Calculated properties

r2SCAN+rVV10 gives Mg2PoTe (R-3m) a unit cell volume (hexagonal axes, Z = 3) of 326.4 Å³ and a volume per atom of 27.20 Å³. HISS gives Cd2Zn2SeS3 (C2) a conventional cell volume of 366.5 Å³, a number of formula units Z of 2 and a volume per atom of 22.91 Å³. LDA predicts that CuAgB2S4 (I-4) has a unit-cell volume of 229.8 Å³, a number of atoms in the cell of 16 and a volume per atom of 14.37 Å³. MACE-MPA-0 (machine-learned potential) predicts that titanium orthosilicate (TiSiO4) (#119) has a cell volume V (Z = 2) of 124.0 Å³. PBE predicts that ordered ZnSe0.5Te0.5 (#160) has a volume of the conventional unit cell (hexagonal axes) of 318.5 Å³ and a number of atoms in the cell of 12. r2SCAN gives silver hexacyanoiridate (Ag3Ir(CN)6) (#229) a cell volume V (Z = 2) of 1112 Å³. HSE06 predicts that the strontium tantalum oxide SrTaO3 (#74) has a unit cell volume (20 atoms) of 260.6 Å³. r2SCAN predicts that (CH4O)(Cl2) (#4) has a cell volume V of 250.9 Å³, a number of formula units Z of 2 and a volume per atom of 15.68 Å³. r2SCANh gives the strontium platinum tin oxide Sr7PtSn8O24 (#99) a unit cell volume of 531.2 Å³ and a number of atoms in the cell of 40. HSE06 predicts that α-vanadium pentoxide (remark: doubtful: it relaxed to a cell whose proportions differ from the given one's by over 8%) has a unit cell volume (Z = 2) of 193.3 Å³. r2SCAN+rVV10 gives the bismuth mercury tantalum fluoride Bi2Hg3TaF12 (#2) a volume of the conventional unit cell of 314.5 Å³ and a number of formula units Z of 1. r2SCAN predicts that Y3PdZn2 (P4/mmm) has a unit cell volume (Z = 1) of 133.0 Å³. PET-OMAD-S (machine-learned potential) predicts that CuIn3P2Se2 (#115) has a unit-cell volume (Z = 1) of 197.9 Å³. r2SCAN+SOC gives V3Sn intermetallic (#123) a conventional cell volume (4 atoms) of 60.54 Å³. PBEsol gives Ga4NP2As (#25) a conventional cell volume of 145.3 Å³ and a number of formula units Z of 1. PBEsol predicts that the sodium lithium selenide NaLiSe (#216) has a unit cell volume (Z = 4) of 266.0 Å³. optB86b-vdW gives CdI2-type manganese(II) iodide a cell volume (3 atoms) of 98.28 Å³. MACE-MPA-0 (machine-learned potential) gives Pb3SnCd2Te6 (P-3m1) a volume of the unit cell of 783.1 Å³ and a number of formula units Z of 2. r2SCAN+U predicts that Cs2Ni2C6O15 (#167) has a unit cell volume (hexagonal axes) of 2158 Å³, a number of formula units Z of 6 and a volume per atom of 14.39 Å³. SOGGA predicts that Zn3SSe2 (P3m1) has a conventional cell volume of 253.3 Å³, a number of formula units Z of 2 and a volume per atom of 21.11 Å³. PBEsol gives the barium zinc aluminum silicide BaZnAl4Si2 (#123) a volume of the unit cell (Z = 1) of 160.8 Å³ and a volume per atom of 20.10 Å³. PBE gives the cobalt nickel silicide CoNiSi4 (#141) a cell volume V of 313.4 Å³ and a number of formula units Z of 4. PBE gives Mo3Co3C (Fd-3m) a volume of the unit cell (Z = 16) of 1345 Å³. PET-OMAD-S (machine-learned potential) predicts that AuAgCu2 intermetallic (#123) has a unit-cell volume (Z = 1) of 56.33 Å³. r2SCAN predicts that BaSr2In2O6 (I4mm) has a volume of the conventional unit cell of 355.5 Å³ and a number of atoms in the cell of 22. PBE0 gives B2SO6 (P6/mcc) a volume of the unit cell (54 atoms) of 789.5 Å³ and a volume per atom of 14.62 Å³. HSE06 predicts that HfTa2Al4 (I4/mmm) has a unit cell volume of 241.9 Å³ and a number of atoms in the cell of 14. PET-MAD-S 1.6 (machine-learned potential) gives the yttrium lutetium nitride YLuN2 (#164) a cell volume V of 167.2 Å³ and a number of formula units Z of 3. PBEsol+U predicts that the strontium zirconium titanium oxide Sr2ZrTiO6 (#25) has a volume of the conventional unit cell of 131.8 Å³ and a number of formula units Z of 1. HSE06 predicts that SrAs2O6 (P63/mcm) has a volume of the unit cell (Z = 2) of 223.0 Å³. LDA gives ZrTiSi4 (Pmmn) a cell volume V (12 atoms) of 178.0 Å³ and a volume per atom of 14.83 Å³. PBEsol predicts that CsAgRuBr3Cl3 (P1) has a unit-cell volume of 299.0 Å³ and a number of formula units Z of 1.